We ran DFT (r2SCAN) on Zr2NiAl2 (space group C2/c) and found that its electron occupation of the 4d subshell per zirconium atom is 3.1, its centre of gravity of the occupied Zr 4d states with respect to the Fermi energy is -1.61 eV, its electron occupation of the 3d subshell per nickel atom is 8.8, its centre of gravity of the occupied Ni 3d states with respect to the Fermi energy is -2.17 eV, its electron occupation of the 3p subshell per aluminum atom is 2.4 and its centre of gravity of the occupied Al 3p states with respect to the Fermi energy is -2.65 eV.

When tetragonal CaRh₄Y₃ (space group P4/mmm) is calculated with DFT (r2SCAN), the electron occupation of the 4d subshell per yttrium atom is 2.0, the centre of gravity of the occupied Y 4d states with respect to the Fermi energy is -2.36 eV, the electron occupation of the 4d subshell per rhodium atom is 8.5 and the centre of gravity of the occupied Rh 4d states with respect to the Fermi energy is -2.20 eV.

We ran DFT (r2SCAN) on MnRhPtGa (space group Pmmm) and found that its electron occupation of the 4s subshell per gallium atom is 1.2, its centre of gravity of the occupied Ga 4s states with respect to the Fermi energy is -7.55 eV, its electron occupation of the 4p subshell per gallium atom is 2.3 and its centre of gravity of the occupied Ga 4p states with respect to the Fermi energy is -4.29 eV.

When monoclinic Bi₂CuO₆Pd (space group P2₁/c) is calculated with r2SCAN+U, the electron occupation of the 4d subshell per palladium atom is 7.9, the barycentre of the filled part of the Pd 4d band referenced to the valence band edge E_v is -3.96 eV, the electron occupation of the 2p subshell per oxygen atom is 5.0 and the barycentre of the filled part of the O 2p band referenced to the valence band edge E_v is -3.23 eV.